Calculated properties

Crystal & Symmetry & Theory & Result \\
\hline
Sr2IrCuC & P4/mmm & MACE-MPA-0 (machine-learned potential) & unit cell volume 117.8 Å³; number of atoms in the cell 5 \\
Ag4Cu & I4/mmm & r²SCAN & conventional cell volume 161.3 Å³; number of atoms in the cell 10 \\
BaLu2Te4 & Pnma & r²SCAN & unit cell volume (28 atoms) 967.4 Å³; volume per atom 34.55 Å³ \\
TiSi2Se6 & P-31m & LDA & cell volume (Z = 1) 177.3 Å³ \\
SrLaN2 & C2/m & r²SCAN & cell volume (Z = 4) 317.8 Å³ \\
Ca2TeF2 & P-3m1 & vdW-DF2 & unit cell volume (Z = 1) 110.9 Å³ \\
Ag2HgSnS3Te & Cm & r2SCAN50 & conventional cell volume (Z = 2) 421.7 Å³ \\
Hf4Sn3 & P6/mmm & PET-OMat-S (machine-learned potential) & cell volume V 156.4 Å³; number of formula units Z 1 \\